Computed values

crystal  symmetry  functional  result
Sc2ZrC2Bi2  R-3m  r2SCAN+D4  unit cell volume (hexagonal axes) 415.8 Å³; number of atoms in the cell 21; volume per atom 19.80 Å³
cubic Na₃Bi  -  r2SCAN+rVV10  unit cell volume 432.8 Å³; number of atoms in the cell 16; volume per atom 27.05 Å³
Na₃VO₈  I-42m, #121  MACE-MPA-0 (machine-learned potential)  unit cell volume 307.4 Å³; number of formula units Z 2
BaNiBi₂  Cmcm, #63  GGA-PBEsol  unit cell volume 446.7 Å³; number of formula units Z 4